Simulation summary

Task: estimate the r²SCAN result for CaGe₂ (space group P6₃mc).
Answer: net magnetic moment per f.u. 0.00 Bohr magnetons

Q: What does HSE06 give for MnGaSr₂O₅F (space group Pmmm) (remark: not the ground state)?
A: The net magnetic moment per f.u. is 3.00 Bohr magnetons.

Task: estimate the r²SCAN+U result for CaLaCrVO6 (space group Pc).
Answer: net magnetic moment per f.u. 0.00 Bohr magnetons

Q: What does r²SCAN give for Sr2Mg2Ta3Fe2Ni2Sb3As2S2 (space group I-4m2)?
A: The net magnetic moment per f.u. is 0.00 Bohr magnetons.

Q: What does r²SCAN+rVV10 give for In₂CaAs₂ (space group P6₃/mmc)?
A: The net magnetic moment per f.u. is 0.00 Bohr magnetons.

Task: estimate the r²SCAN result for UOS (space group P4/nmm) (remark: other calculations of this phase find no net moment).
Answer: net magnetic moment per f.u. 1.99 Bohr magnetons

Q: What does r²SCAN give for In₆B (space group P1)?
A: The net magnetic moment per f.u. is 0.00 Bohr magnetons.

Task: estimate the r²SCAN result for TiF3 (space group Pm-3m).
Answer: net magnetic moment per f.u. 1.0 Bohr magnetons

Q: What does r²SCAN+rVV10 give for AlLiRb₂F₆ (space group P6₃mc)?
A: The net magnetic moment per f.u. is 0.00 Bohr magnetons.

Q: What does r²SCAN give for Sn₂Ir₃Y (space group R3m)?
A: The net magnetic moment per f.u. is 0.00 Bohr magnetons.

Task: estimate the r²SCAN result for Ca₆N₃IBr₂ (space group P3̄m1).
Answer: net magnetic moment per f.u. 0.00 Bohr magnetons

Q: What does PBE+U give for NaV3Fe2O8 (space group R3m) (remark: another spin order may be lower)?
A: The net magnetic moment per f.u. is 6.01 Bohr magnetons.

Task: estimate the PBE+U result for Ga₂Mn₂Bi₂O₉ (space group Pbam).
Answer: net magnetic moment per f.u. 0.00 Bohr magnetons

Q: What does PBEsol+U give for AlCrH₆ (space group R3̄) (remark: another spin order may be lower)?
A: The net magnetic moment per f.u. is 3.00 Bohr magnetons.

Q: What does r²SCAN give for NiFeAs (space group Pm)?
A: The net magnetic moment per f.u. is 0.00 Bohr magnetons.

Q: What does PBE0 give for β-Ga₂O₃?
A: The net magnetic moment per f.u. is 0.00 Bohr magnetons.